DFT results

FeCoRhGa [F-43m] by r²SCAN => iron 3d density of states at the Fermi energy per eV per iron atom 0.052, cobalt 3d density of states at the Fermi energy per eV per cobalt atom 0.12, rhodium 4d density of states at the Fermi energy per eV per rhodium atom 0.23, gallium 4s density of states at the Fermi energy per eV per gallium atom 0.027, gallium 4p density of states at the Fermi energy per eV per gallium atom 0.21
CeLu3Ru3 [R3m] by r²SCAN => cerium 5d density of states at the Fermi energy per eV per cerium atom 0.31, cerium 4f density of states at the Fermi energy per eV per cerium atom 0.36, lutetium 5d density of states at the Fermi energy per eV per lutetium atom 0.39, lutetium 4f density of states at the Fermi energy per eV per lutetium atom 0.002, ruthenium 4d density of states at the Fermi energy per eV per ruthenium atom 0.25
ScPtSi3 [P2/m] by r²SCAN => scandium 3d density of states at the Fermi energy per eV per scandium atom 0.53, platinum 5d density of states at the Fermi energy per eV per platinum atom 0.10, silicon 3p density of states at the Fermi energy per eV per silicon atom 0.13
LaMgNi8B2 [P6/mmm] by r²SCAN => lanthanum 5d density of states at the Fermi energy per eV per lanthanum atom 0.15, lanthanum 4f density of states at the Fermi energy per eV per lanthanum atom 0.033, nickel 3d density of states at the Fermi energy per eV per nickel atom 0.28, boron 2p density of states at the Fermi energy per eV per boron atom 0.11
Y2ScAs2 [P4/mbm] by r²SCAN => yttrium 4d density of states at the Fermi energy per eV per yttrium atom 0.86, scandium 3d density of states at the Fermi energy per eV per scandium atom 1.38, arsenic 4s density of states at the Fermi energy per eV per arsenic atom 0.006, arsenic 4p density of states at the Fermi energy per eV per arsenic atom 0.057